Within r²SCAN+U+rVV10, FO2V (space group Cm) is found to have a conventional cell volume (Z = 2) of 91.20 Å³.